{"compound": "hexagonal calcium indium phosphide (CaIn2P2)", "space_group": "No. 194", "system": "(0001) face, In termination above P, from the bulk band edges", "method": "HSE06 hybrid DFT", "conduction band minimum below the vacuum level [eV]": 3.33}
{"compound": "monoclinic iron titanium sulfide (FeTi6S12)", "space_group": "No. 12", "method": "r2SCAN meta-GGA", "magnetic moment on the iron atom [Bohr magnetons]": 3.27}
{"compound": "monoclinic rubidium sodium aluminum fluoride (Rb2NaAl3F12)", "space_group": "No. 11", "method": "HSE06 hybrid DFT", "calculated minimum direct band gap [eV]": 9.35, "calculated fundamental gap including spin–orbit effects [eV]": 9.35}
{"compound": "beta-silicon nitride", "system": "complex of an oxygen-for-nitrogen substitution and a vacancy on the nitrogen sublattice", "method": "r2SCAN meta-GGA", "remark": "the host may rearrange around O_N(0)", "E_bind (> 0 is attractive) for (O_N-V_N)⁻¹ from O_N⁰ + V_N⁻¹ [eV]": 1.55}
{"compound": "rhombohedral GeSe (germanium selenide)", "space_group": "No. 166", "system": "conduction electrons", "method": "HSE06 + SOC", "thermoelectric power (TEP) at 600 K with doping of 1e+18 per cubic centimetre [μV K⁻¹]": -139, "thermoelectric power (TEP) at 600 K with doping of 1e+19 per cubic centimetre [μV K⁻¹]": -257, "thermoelectric power (TEP) at 600 K with doping of 1e+20 per cubic centimetre [μV K⁻¹]": -194, "thermoelectric power (TEP) at 600 K with doping of 1e+21 per cubic centimetre [μV K⁻¹]": -68}
{"compound": "monoclinic Na3Pu2SbTe6", "space_group": "No. 12", "method": "r²SCAN+rVV10", "Pu 6d PDOS per atom integrated over occupied states": 2.1, "Pu 5f PDOS per atom integrated over occupied states": 5.4, "centroid of the occupied Pu 5f PDOS (E_VBM = 0) [eV]": -0.57, "Sb 5s PDOS per atom integrated over occupied states": 2.0, "centroid of the occupied Sb 5s PDOS (E_VBM = 0) [eV]": -8.33, "Sb 5p PDOS per atom integrated over occupied states": 2.5}
{"compound": "cubic aluminum vanadium telluride (AlV4Te8)", "space_group": "No. 216", "method": "r²SCAN+rVV10", "calculated VBM–CBM gap [eV]": 0.14}
{"compound": "tetragonal rubidium sodium gold phosphide (RbNaAu4P2)", "space_group": "No. 82", "method": "r2SCAN meta-GGA", "remark": "doubtful", "⟨ε∞⟩": 10.34, "polarization-averaged long-wavelength refractive index": 3.215}